Task: estimate the r2SCAN result for La2ScInO (P4/mmm).
Answer: lanthanum site moment 0.05 μB and scandium site moment 0.13 μB

Q: What does HSE06 give for F_i-N_O in IGZO (InGaZnO4) (P2/m) (ordered alloy) (remark: N_O–F_i(+1) can rearrange into a lower defect; the host may rearrange around N_O–F_i(+1); N_O–F_i(0) can rearrange into a lower defect; the host may rearrange around N_O–F_i(0); N_O–F_i can rearrange into a lower defect)?
A: The ε(+/0) − Ev is 1.84 eV and the Ec − ε(+/0) is 1.14 eV.

Task: estimate the r2SCAN result for Nb5Ge2Sb (I4/mcm) (remark: metallic, and in good metals electrons carry most of the heat).
Answer: ratio of bulk to shear moduli (K/G) 1.91, longitudinal wave speed cL 6.01 km s⁻¹, transverse wave speed cT 3.34 km s⁻¹, mean acoustic wave velocity 3.71 km s⁻¹, Debye temperature 425 K and theoretical minimum κL 1.0 W/mK

Q: What does HSE06 give for Cd2Sn2AsSb3 (C2)?
A: The calculated electronic gap between occupied and empty levels is 0.099 eV.

Task: estimate the r2SCAN result for beta-silver gallium oxide.
Answer: average phonon frequency of the Ag atoms 74 cm^-1, average phonon frequency of the Ga atoms 245 cm^-1 and average phonon frequency of the O atoms 440 cm^-1

Task: estimate the r2SCAN result for TiGe2O6 (C2/c).
Answer: number of electrons in occupied 2p states per O atom 5.0 and barycentre of the filled part of the O 2p band referenced to the valence band edge Ev -2.13 eV

Task: estimate the PBEsol result for Gd3As2Bi (P-3m1).
Answer: volume per atom 26 Å³/atom

Task: estimate the r2SCAN+rVV10 result for niobium pentoxide (Nb2O5) (P21/m).
Answer: average phonon frequency of the Nb atoms 254 cm^-1 and average phonon frequency of the O atoms 443 cm^-1

Task: estimate the r2SCAN result for Sr2Cu4AuSb3 (P-4m2).
Answer: Bader partial charge averaged over Sr sites 1.43 e, Bader partial charge averaged over Cu sites -0.08 e, Bader partial charge averaged over Au sites -0.71 e and Bader partial charge averaged over Sb sites -0.61 e

Q: What does r2SCAN+rVV10 with HSE06 band edges give for tetragonal V8N(110) on skutterudite CoSb3(110) (remark: this method failed a lab check: a barrier's change between two metals on one substrate)?
A: The n-type barrier height is 0.587 eV and the p-type barrier height is 0.207 eV.

Q: What does r2SCAN give for Pt2Sn3 (P63/mmc)?
A: The ΔSC is 0.032 meV, the London length λL is 42 nm, the coherence length in the superconducting state is 4400 nm, the Sommerfeld constant γ including the electron-phonon factor (1 + λ) is 5.0 mJ/(K² mol of formula units), the density of states at the Fermi level for both spins is 0.30 per eV per atom and the ħω_p is 5.7 eV.

Q: What does r2SCAN+rVV10 give for Y2GeTe (R-3m)?
A: The electronic density of states N(EF) with SO coupling is 0.11 per eV per atom.